Simulation summary

Calculations on Rb2VI4Cl2 (C2/m) with a test of r2SCAN+U+rVV10's magnetic order (no splitting calculated) (remark: not an altermagnet) yield an average altermagnetic spin splitting (HSE06) of 0.000 eV.